In2Cd2PdNiLi2 (P-4m2) | r2SCAN meta-GGA | unit cell volume (Z = 1) 132.2 Å³ | volume per atom 16.52 Å³
Zr4N5 (C2/m) | DFT (PBEsol) | volume of the conventional unit cell 233.1 Å³ | number of atoms in the cell 18
Sn3SSe2 (P-3m1) | CHGNet 0.3.0 (machine-learned potential) | cell volume 161.0 Å³ | number of atoms in the cell 6
V2YLaO8 (I-4m2) | DFT (PBE) | conventional cell volume 350.1 Å³ | number of atoms in the cell 24
TlKSeO3 (P6_3) | r2SCAN meta-GGA | volume of the conventional unit cell (12 atoms) 241.3 Å³
Sn7Ni2La3 (Cmmm) | DFT (PBE) | volume of the conventional unit cell 602.2 Å³ | number of formula units Z 2
Al2Ag5Y (I4/mmm) | r2SCAN meta-GGA | unit cell volume 290.7 Å³ | number of atoms in the cell 16
Sn3GeSe4 (Pm-3m) | DFT-LDA | volume of the conventional unit cell 195.6 Å³ | number of formula units Z 1
Mo3AlO6 (R-3) | r²SCAN+U | unit cell volume (hexagonal axes, 60 atoms) 663.0 Å³
ordered Hf0.5Zr0.5SiO4 (C222) | MACE-MPA-0 (machine-learned potential) | unit cell volume 279.4 Å³ | number of atoms in the cell 24
InAlGaP2As (Cm) | GFN1-xTB (tight binding) | unit cell volume (24 atoms) 557.4 Å³
Sn3Hg6In2Sr4Ge5 (Fmm2) | HISS | volume of the unit cell 2097 Å³ | number of formula units Z 4
Rh5Sc2SiB2 (P4/mbm) | r2SCAN meta-GGA | cell volume V 257.4 Å³ | number of formula units Z 2
Ge7C (P3m1) | DFT (PBEsol) | unit-cell volume 160.4 Å³ | number of formula units Z 1
LiScSn2O6 (R3) | SevenNet-0+D3(BJ) (machine-learned potential) | unit cell volume (hexagonal axes) 347.4 Å³ | number of formula units Z 3
Mg5Pd (P4/mmm) | DFT-LDA | cell volume (6 atoms) 116.2 Å³
CuMgOS (Pmmm) | DFT (PBE) | volume of the unit cell (4 atoms) 59.50 Å³
GaN5 (Cm) | HSE06 hybrid DFT | conventional cell volume (12 atoms) 204.0 Å³
magnesium tantalate (P4_2/mnm) | MACE-MPA-0 (machine-learned potential) | cell volume V 211.9 Å³ | number of atoms in the cell 18 | volume per atom 11.77 Å³
HfGaZn (Imma) | HSE06 hybrid DFT | conventional cell volume 199.3 Å³ | number of formula units Z 4
NbNa2Se3 (C2/m) | r²SCAN+rVV10 | cell volume 537.4 Å³ | number of atoms in the cell 24
Pt2ScInTe5 (I4/mcm) | r²SCAN+rVV10 | volume of the conventional unit cell (Z = 4) 923.8 Å³
AlB3As4 (R3m) | AM05 | unit cell volume (hexagonal axes, Z = 3) 376.8 Å³
SiSb4 (P2_1/m) | r²SCAN+rVV10 | volume of the conventional unit cell 2282 Å³ | number of formula units Z 16
Al4BP5 (I-4m2) | GFN1-xTB (tight binding) | unit-cell volume (20 atoms) 390.1 Å³
chalcopyrite silver thiogallate (I-42d) | SOGGA11 | cell volume V (16 atoms) 353.9 Å³
NbSrO3F (Cmc2_1) | DFT (PBEsol) | unit-cell volume (24 atoms) 341.3 Å³ | volume per atom 14.22 Å³
ScGeSe3 (Cmc2_1) | r²SCAN+rVV10 | unit-cell volume (20 atoms) 479.7 Å³
Bi2Ge3O9 (P6_3/m) | r²SCANh | unit cell volume 418.6 Å³ | number of formula units Z 2
ScCaSb (I4/mmm) | MACE-MPA-0 (machine-learned potential) | unit cell volume 329.6 Å³ | number of atoms in the cell 12
GaCo3Ge2 (P6/mmm) | r2SCAN meta-GGA | cell volume V 82.38 Å³ | number of formula units Z 1
Al2SeS (P-3m1) | PBE+D3(BJ) | unit-cell volume 183.7 Å³ | number of formula units Z 2 | volume per atom 22.96 Å³